First-principles data

Sm<sub>2</sub>Mo<sub>2</sub>C<sub>3</sub> (space group C2/m, #12) by DFT-r2SCAN → elastic constant (C46) 13.0 GPa
KCu2VS4 (space group Ama2) by DFT-r2SCAN → elastic constant (C44) 9.9 GPa, elastic constant (C55) 8.4 GPa, elastic constant (C66) 7.4 GPa
C<sub>16</sub>H<sub>12</sub>CdCl<sub>2</sub>N<sub>4</sub>O<sub>2</sub> (space group C2/c, #15) by r2SCAN+rVV10 → elastic constant (C11) 29.0 GPa, elastic constant (C12) 11.1 GPa, elastic constant (C13) 2.1 GPa, elastic constant (C22) 27.1 GPa, elastic constant (C23) 8.0 GPa, elastic constant (C33) 44.9 GPa
TiRhZn6 (space group P-6m2) by DFT-r2SCAN → elastic constant (C11) 179 GPa, elastic constant (C12) 118 GPa, elastic constant (C13) 83.0 GPa, elastic constant (C33) 233 GPa, elastic constant (C44) 60.9 GPa
BaAu<sub>2</sub>BiSb (space group P2<sub>1</sub>/m, #11) by r2SCAN+rVV10 → elastic constant (C11) 95.8 GPa, elastic constant (C12) 53.1 GPa, elastic constant (C13) 56.5 GPa, elastic constant (C22) 85.7 GPa, elastic constant (C23) 60.7 GPa, elastic constant (C33) 88.6 GPa
MgZn2MnS4 (space group I-42m) by DFT-r2SCAN → elastic constant (C11) 87.8 GPa, elastic constant (C12) 58.6 GPa, elastic constant (C13) 58.8 GPa, elastic constant (C33) 93.4 GPa, elastic constant (C44) 34.9 GPa, elastic constant (C66) 38.5 GPa
MgMnGa<sub>4</sub>Se<sub>8</sub> (space group C2, #5) by r2SCAN+rVV10 → elastic constant (C44) 33.4 GPa, elastic constant (C55) 15.7 GPa, elastic constant (C66) 33.4 GPa, elastic constant (C15) -1.7 GPa, elastic constant (C25) 0.0 GPa, elastic constant (C35) 1.7 GPa
La2Mg6Sn3 (space group P-62m) by DFT-r2SCAN → elastic constant (C11) 89.7 GPa, elastic constant (C12) 27.2 GPa, elastic constant (C13) 28.5 GPa, elastic constant (C33) 95.9 GPa, elastic constant (C44) 38.6 GPa
stillwellite (CeSiBO<sub>5</sub>) (space group P3<sub>1</sub>, #144) by r2SCAN+U → elastic constant (C11) 243 GPa, elastic constant (C12) 91.1 GPa, elastic constant (C13) 116 GPa, elastic constant (C33) 278 GPa, elastic constant (C44) 72.5 GPa, elastic constant (C14) -3.8 GPa
Sc3Fe7Ga2 (space group R-3m) by DFT-r2SCAN → elastic constant (C11) 218 GPa, elastic constant (C12) 61.0 GPa, elastic constant (C13) 54.4 GPa, elastic constant (C33) 237 GPa, elastic constant (C44) 69.0 GPa, elastic constant (C14) 7.1 GPa
RuIr<sub>5</sub>Ga<sub>6</sub> (space group Immm, #71) by DFT-r2SCAN → elastic constant (C11) 370 GPa, elastic constant (C12) 172 GPa, elastic constant (C13) 195 GPa, elastic constant (C22) 391 GPa, elastic constant (C23) 172 GPa, elastic constant (C33) 368 GPa
FeCoPd<sub>4</sub> (space group C2/m, #12) by DFT-r2SCAN → elastic constant (C46) -31.2 GPa
Ti2Te3 (space group P21/m) by r2SCAN+rVV10 → elastic constant (C46) 7.7 GPa
Y<sub>2</sub>ScHfAs<sub>4</sub> (space group P2/m, #10) by DFT-r2SCAN → elastic constant (C46) 22.1 GPa
Pd<sub>2</sub>Ag<sub>3</sub>Au<sub>2</sub> (space group C2/m, #12) by DFT-r2SCAN → elastic constant (C44) 51.9 GPa, elastic constant (C55) 33.5 GPa, elastic constant (C66) 54.6 GPa, elastic constant (C15) -18.1 GPa, elastic constant (C25) 1.2 GPa, elastic constant (C35) 17.4 GPa
Y<sub>2</sub>Zn<sub>2</sub>Te (space group P-6m2, #187) by DFT-r2SCAN → elastic constant (C11) 119 GPa, elastic constant (C12) 42.6 GPa, elastic constant (C13) 50.5 GPa, elastic constant (C33) 91.2 GPa, elastic constant (C44) 46.2 GPa